Simulation summary

crystal	symmetry	method	result
tetragonal AgFSrTe	P4/nmm, tetragonal	r²SCAN+SOC	undoped carriers of each sign (900 K) 1.4e+15 per cm³
cubic Pd$_{3}$Se$_{4}$V	P$\bar{4}$3m, cubic	r²SCAN+rVV10	states at the Fermi level 0.96 per eV per atom
monoclinic I$_{2}$O$_{2}$Sr$_{2}$Zn	C2/m, monoclinic	PBEsol	lowest optical phonon at the zone centre (negative if imaginary) 53.42 cm⁻¹; mean electronic relative permittivity 4.484; long-wavelength refractive index (mean over directions) 2.118
orthorhombic NiS$_{4}$Sc$_{6}$	Cmcm, orthorhombic	r2SCAN	states at the Fermi level 0.46 per eV per atom